Simulation summary

DFT-PBE gives tetragonal ordered Ta0.5Nb0.5Te4 (P422, No. 89) a unit-cell volume (10 atoms) of 302.2 Å³.
DFT-r2SCAN predicts that YbNiC2 (Amm2) has a unit-cell volume (8 atoms) of 94.75 Å³.
PET-OMAD-S (machine-learned potential) gives B2 cobalt monoaluminide a unit-cell volume of 22.48 Å³ and a number of formula units Z of 1.
DFT (LDA) gives HfZrSe2Te2 (P-3m1) a unit-cell volume of 152.5 Å³ and a number of atoms in the cell of 6.
DFT-r2SCAN gives LiMgGa (P63/mmc) a unit-cell volume of 105.0 Å³, a number of atoms in the cell of 6 and a volume per atom of 17.50 Å³.
DFT-r2SCAN gives triclinic Ga6Se (P-1, No. 2) a unit-cell volume (70 atoms) of 1487 Å³.
DFT-PBEsol predicts that trigonal Sc4Ga2N3P3 (P3m1, No. 156) has a unit-cell volume (12 atoms) of 211.2 Å³ and a volume per atom of 17.60 Å³.
DFT-PBEsol gives orthorhombic ScY3As3S (Amm2, No. 38) a unit-cell volume of 352.9 Å³ and a number of atoms in the cell of 16.
SevenNet-l3i5+D3(BJ) (machine-learned potential) gives rhombohedral Zn4CdSe5 (R3m, No. 160) a unit-cell volume (hexagonal axes) of 714.9 Å³ and a number of formula units Z of 3.
r²SCAN+rVV10 gives rhombohedral UIClF (R3m, No. 160) a unit-cell volume (hexagonal axes, Z = 3) of 323.3 Å³.
DFT-r2SCAN gives cubic Al4PtCo3 (Im-3m, No. 229) (remark: doubtful) a unit-cell volume (Z = 2) of 196.5 Å³ and a volume per atom of 12.28 Å³.
WC gives tetragonal Ag6CaGe2 (P4/mmm, No. 123) a unit-cell volume of 169.9 Å³ and a number of formula units Z of 1.
DFT-r2SCAN predicts that Mo7Si3 (P-1) has a unit-cell volume of 580.0 Å³, a number of formula units Z of 4 and a volume per atom of 14.50 Å³.
DFT-PBEsol gives tetragonal PdMgCa (P4/nmm, No. 129) a unit-cell volume (6 atoms) of 133.4 Å³.
r²SCAN+rVV10 gives NaOH (P21/c) a unit-cell volume (Z = 4) of 116.2 Å³.
revPBE+D3 gives honeycomb sodium iridate a unit-cell volume of 270.2 Å³ and a number of atoms in the cell of 24.
HSEsol gives orthorhombic AuMg4Tl23Cl32 (Cmmm, No. 65) a unit-cell volume of 3929 Å³, a number of formula units Z of 2 and a volume per atom of 32.74 Å³.
DFT-r2SCAN gives LiY2O3H (Immm) a unit-cell volume of 144.7 Å³ and a number of atoms in the cell of 14.
r²SCAN+U+rVV10 predicts that trigonal TiFeI4 (P-3m1, No. 164) has a unit-cell volume (Z = 1) of 199.9 Å³.
MACE-MPA-0 (machine-learned potential) gives pyrite-type platinum diphosphide (Pa-3, No. 205) a unit-cell volume of 191.3 Å³ and a number of formula units Z of 4.
DFT-r2SCAN gives MgPt6Al8 (R-3) a unit-cell volume (hexagonal axes, 45 atoms) of 727.2 Å³ and a volume per atom of 16.16 Å³.
DFT-PBE predicts that tetragonal V2ZrH4 (I4_1/a, No. 88) has a unit-cell volume of 234.7 Å³ and a number of formula units Z of 4.
AM05 predicts that β-quartz GeO2 (P6222) has a unit-cell volume (Z = 3) of 148.3 Å³ and a volume per atom of 16.48 Å³.
AM05 predicts that monoclinic Ni2Pd2GeSi3 (Pm, No. 6) has a unit-cell volume of 107.8 Å³ and a number of formula units Z of 1.